{"formula": "Ga2SnGeSe2", "sg": "Cm", "xc": "r2SCAN+D3(BJ)", "remark": "doubtful: it includes the strain energy of another functional's geometry", "formation energy referenced to the R-3m phases of GaGeSe and GaSnSe [meV per atom]": -3.329}